DFT results

GaAl2N3 (Immm) by DFT-PBEsol → lowest zone-center optical phonon frequency (negative if imaginary) 192.2 cm-1
SrMg2S3 (P-3m1), F on S's site, site 2d at 1/3 2/3 0.8, in the growth that favours it most by r2SCAN with HSE06 band edges → defect formation energy at the valence band maximum (q = +1) -1.94 eV, defect formation energy at the valence band maximum (q = 0) 1.56 eV
RbSbOSe (Cc), 121Sb Mössbauer spectrum by r2SCAN+rVV10 → isomeric shift of Sb referred to InSb -3.04 mm/s, eQV_zz(Sb) 14.04 mm/s, antimony electric field gradient (V_zz) -32.0 ×10²¹ V/m², EFG asymmetry (Sb) 0.32
Ba2CuSi (No. 38) by DFT-r2SCAN → shear modulus of elasticity 14 GPa, Young's modulus 37 GPa
Cd3Te2S (No. 156), T/K = 300 by r2SCAN+rVV10 → frequency ω at which the normalized cumulative κ_L of 100 nm grains reaches 50% 33 cm-1, frequency ω at which the normalized cumulative κ_L of 100 nm grains reaches 90% 85 cm-1
NbAu2 (No. 191), at p = 12 GPa by MS0 → DOS near E_F (about ±0.2 eV) 0.267 states/eV per atom, mean Fermi speed 7.463 10⁵ m/s
In4BP3As2 (Imm2) by DFT-HSE06 → calculated E_g^dir 0.799 eV, median optical excitation energy 4.495 eV
Al3AsSb2 (I-4m2), -3.6% biaxial strain in the (001) plane by DFT-PBEsol → cell volume per atom 26 A^3/atom